Computed values

In2SnTe(211) slab (space group I-42d) by DFT (r2SCAN) => surface energy 0.41 J/m²